DFT results

| Compound | Space group | Theory | Lowest q = 0 optical phonon frequency ν$_{opt}$ (minus sign if imaginary) [1/cm] |
|---|---|---|---|
| TiPtCu | P$\bar{6}$m2 | PET-OMAD-S (machine-learned potential) | 59.06 |
| Zn$_4$SSe$_2$Te | Pmm2 | DFT-LDA | 47.03 |